DFT results

* tetragonal SrSiP2 [I-42d]: r2SCAN meta-GGA second-order elastic constant C11 144 GPa, second-order elastic constant C12 53.9 GPa, second-order elastic constant C13 38.0 GPa, second-order elastic constant C33 58.6 GPa, second-order elastic constant C44 29.9 GPa, second-order elastic constant C66 22.9 GPa
* orthorhombic strontium copper silicide (SrCu2Si) [Cmcm]: HSE06 hybrid DFT calculated Eg 0.00 eV
* orthorhombic sodium manganese gallium fluoride (Na2MnGaF8) [Cmmm]: r2SCAN+U electron effective mass mn* (density of states) 27 m0, conduction band effective density of states Nc at 300 K 3.5e+21 cm^-3, splitting between the lowest CB and the next like-spin CB 2.02 eV, effective hole mass for density of states calculations 19 m0, effective density of states for holes at T = 300 K 2.1e+21 cm^-3, energy offset ΔE to the next same-spin valence band 1.22 eV
* Cs2NbF7 [C2/c]: HSE06 hybrid DFT calculated smallest direct band-gap energy Eg,dir 6.72 eV, calculated E_gap with SO coupling 6.71 eV